| Compound | Space group | Case | Theory | Remark | Result |
|---|---|---|---|---|---|
| MgSrO2 | Pnma | 600 K | DFT (r2SCAN) | - | median free path (heat carriers) 8.7 nm; median speed (heat carriers) 3.3 km/s; median lifetime (heat carriers) 2.5 ps |
| SnSrNa2I6 | R3 | - | PET-OMat-S (machine-learned potential) | - | energy of formation -1.3 eV/atom |
| IrS2 | Pnma | at 300 K | DFT (r2SCAN) | - | lattice thermal conductivity (a) 13 W/(m K); lattice thermal conductivity (b) 46 W/(m K); lattice thermal conductivity (c) 16 W/(m K) |
| LiCuSbO4 | Imma | - | DFT (r2SCAN) | - | energy above hull 41 meV/atom; cohesive energy 4.27 eV/atom; density 5.34 g/cm³; formation energy with spin-orbit coupling -1.497 eV/atom |
| Ga2CuSe4 | P-42m | - | DFT (r2SCAN) | - | bulk modulus 48 GPa |
| Ba2MnAs2O8 | P-1 | - | r2SCAN+U | - | energy above hull 65 meV/atom; density 4.86 g/cm³ |
| IrRu3O8 | Immm | neutral vacant O site, 8n site at (0.25, 0.19, 0), O-rich conditions | DFT (r2SCAN) | - | defect formation energy 3.9 eV |
| FeTa2 | I4/mmm | - | r2SCAN + spin-orbit coupling | - | spin magnetisation 0.19 T |
| AgCuS | Pnma | Co on Cu's site, in the growth that favours it most | r2SCAN with HSE06 band edges | - | formation energy with Fermi level at valence band top (charge +1) 0.76 eV; formation energy with Fermi level at valence band top (charge 0) 1.18 eV; formation energy with Fermi level at valence band top (charge -1) 2.54 eV; formation energy with Fermi level at valence band top (charge -2) 4.49 eV |
| IrMg5 | C2/m | - | DFT (r2SCAN) | - | reflectance (450 nm) 63 %; reflectance (550 nm) 62 %; reflectance (633 nm) 65 %; reflectance (650 nm) 65 % |
| Ag2Au6Mn | C2/m | biaxially strained by +1.2% in the (100) plane | PET-OMat-S (machine-learned potential) | - | energy relative to the unstrained cell 2.086 meV/atom; mean in-plane stress, positive in tension 1.595 GPa |
| TcSO6F | P2_1/c | - | r2SCAN+rVV10 | - | elastic constant (C46) 1.3 GPa |
| Hf6InSn | Pm-3 | - | DFT (r2SCAN) | - | site moments (Hf) 0.06 μB |
| HgCd3Te4 | P-43m | N on Te's site | hybrid DFT (HSE06) | further charges may be stable | transition level above valence band (+3/0) 0.04 eV; transition level below conduction band (+3/0) 1.08 eV; transition level above valence band (0/-1) 0.14 eV; transition level below conduction band (0/-1) 0.98 eV |
| LaAg2IrO6 | P21/c | - | DFT (r2SCAN) | - | sizes of spin moments (with spin-orbit coupling, Ir) 0.52 μB |
| BiPd15Sc4 | P4/mmm | - | DFT (r2SCAN) | - | interband ε2 (3 eV) 13; interband ε2 (5 eV) 7.2 |